Computed values

Q: What does r²SCAN+rVV10 with HSE06 band edges give for N on Te's site in HgZnTe2 (P-4m2) (in the growth that favours it most)?
A: The defect formation energy ΔH$_{D}$,q (q = 0, E$_{F}$ = E$_{V}$) is 3.68 eV and the defect formation energy ΔH$_{D}$,q (q = -1, E$_{F}$ = E$_{V}$) is 3.70 eV.

Task: estimate the r²SCAN with HSE06 band edges result for a beryllium monovacancy in ordered BeTe$_{0.5}$Se$_{0.5}$ (I-42d) (in the growth environment that most promotes this defect) (remark: further charges may be stable).
Answer: defect formation energy ΔH$_{D}$,q (q = -1, E$_{F}$ = E$_{V}$) 2.53 eV and defect formation energy ΔH$_{D}$,q (q = -2, E$_{F}$ = E$_{V}$) 3.97 eV

Q: What does r²SCAN with HSE06 band edges give for antimony incorporated on the tin sublattice in ordered chalcopyrite zinc tin phosphide (in the growth environment that most promotes this defect)?
A: The defect formation energy ΔH$_{D}$,q (q = +1, E$_{F}$ = E$_{V}$) is 0.26 eV, the defect formation energy ΔH$_{D}$,q (q = 0, E$_{F}$ = E$_{V}$) is 1.44 eV and the defect formation energy ΔH$_{D}$,q (q = -1, E$_{F}$ = E$_{V}$) is 3.03 eV.

Task: estimate the r²SCAN with HSE06 band edges result for silicon incorporated on the gallium sublattice in CdGa$_{4}$P$_{4}$S (R3m) (3a site (0, 0, 0.4), most favorable growth conditions for the defect).
Answer: defect formation energy ΔH$_{D}$,q (q = +1, E$_{F}$ = E$_{V}$) -1.09 eV, defect formation energy ΔH$_{D}$,q (q = 0, E$_{F}$ = E$_{V}$) 1.25 eV and defect formation energy ΔH$_{D}$,q (q = -1, E$_{F}$ = E$_{V}$) 3.71 eV

Task: estimate the r²SCAN+rVV10 with HSE06 band edges result for Ag on Ga's site in chalcopyrite AgGaSe2 (I-42d) (in the growth that favours it most) (remark: further charges may be stable).
Answer: defect formation energy ΔH$_{D}$,q (q = +1, E$_{F}$ = E$_{V}$) 1.58 eV, defect formation energy ΔH$_{D}$,q (q = -1, E$_{F}$ = E$_{V}$) 1.63 eV and defect formation energy ΔH$_{D}$,q (q = -2, E$_{F}$ = E$_{V}$) 2.67 eV

Task: estimate the r²SCAN+rVV10 with HSE06 band edges result for an antimony monovacancy in wurtzite gallium antimonide (P6$_{3}$mc) (in the growth environment that most promotes this defect).
Answer: defect formation energy ΔH$_{D}$,q (q = +1, E$_{F}$ = E$_{V}$) 2.71 eV, defect formation energy ΔH$_{D}$,q (q = 0, E$_{F}$ = E$_{V}$) 2.61 eV, defect formation energy ΔH$_{D}$,q (q = -1, E$_{F}$ = E$_{V}$) 2.63 eV, defect formation energy ΔH$_{D}$,q (q = -2, E$_{F}$ = E$_{V}$) 2.72 eV and defect formation energy ΔH$_{D}$,q (q = -3, E$_{F}$ = E$_{V}$) 2.92 eV

Q: What does r²SCAN with HSE06 band edges give for sulfur incorporated on the nitrogen sublattice in BaSi$_{7}$N$_{10}$ (Pc) (2a site (0.22, 0.16, 0.34), most favorable growth conditions for the defect) (remark: further charges may be stable)?
A: The defect formation energy ΔH$_{D}$,q (q = +1, E$_{F}$ = E$_{V}$) is -0.21 eV, the defect formation energy ΔH$_{D}$,q (q = 0, E$_{F}$ = E$_{V}$) is 3.83 eV and the defect formation energy ΔH$_{D}$,q (q = -1, E$_{F}$ = E$_{V}$) is 8.09 eV.

Q: What does r²SCAN+rVV10 with HSE06 band edges give for P on Se's site in La10Se19 (P42/n) (site 8g at 0.07 0.61 0.75, in the growth that favours it most) (remark: further charges may be stable)?
A: The defect formation energy ΔH$_{D}$,q (q = +1, E$_{F}$ = E$_{V}$) is 0.17 eV and the defect formation energy ΔH$_{D}$,q (q = -1, E$_{F}$ = E$_{V}$) is 0.70 eV.